Calculated properties

At the PET-OMat-S+D3(BJ) (machine-learned potential) level, CdTlAsSe in R3m shows a volume of the conventional unit cell (hexagonal axes) of 359.0 Å³ and a number of formula units Z of 3.
According to r²SCAN, HfNb3(PO4)6 in #146 has a volume of the conventional unit cell (hexagonal axes, 102 atoms) of 1484 Å³.
According to r²SCAN, Ca2Pd2Al3 in C2/m has a volume of the conventional unit cell (14 atoms) of 286.2 Å³.
At the r2SCAN+rVV10 level, RbSc12In11Ta4Se36 in #187 shows a volume of the conventional unit cell (Z = 1) of 1767 Å³.
According to HSE, SnPbSi in P3m1 has a volume of the conventional unit cell of 188.3 Å³ and a number of formula units Z of 2.
At the r2SCAN+U level, CuV6O15 in #2 shows a volume of the conventional unit cell of 523.6 Å³, a number of formula units Z of 2 and a volume per atom of 11.90 Å³.
According to r2SCAN+rVV10, chalcopyrite CuBSe2 has a volume of the conventional unit cell of 267.5 Å³ and a number of atoms in the cell of 16.
According to r²SCAN, Au3Cu4In2 in C2/m has a volume of the conventional unit cell (18 atoms) of 281.7 Å³ and a volume per atom of 15.65 Å³.
According to r²SCAN, Ni14ZnAl in #38 has a volume of the conventional unit cell (Z = 2) of 345.3 Å³.
At the PET-OMat-S (machine-learned potential) level, NbSn2Te6 in #12 shows a volume of the conventional unit cell (18 atoms) of 564.7 Å³.
At the r²SCAN level, RbV2F6 in #74 shows a volume of the conventional unit cell of 562.3 Å³ and a number of formula units Z of 4.
According to PET-OMAD-S (machine-learned potential), ZrTiIr4 in #216 has a volume of the conventional unit cell of 385.0 Å³ and a number of formula units Z of 4.